Q: What does r2SCAN meta-GGA give for BaBe₃O₄ in P6₃22?
A: The unit-cell volume (16 atoms) is 172.6 Å³.

Task: estimate the r2SCAN meta-GGA result for SnGeSe₂ in R3m.
Answer: unit-cell volume (hexagonal axes) 331.8 Å³ and number of formula units Z 3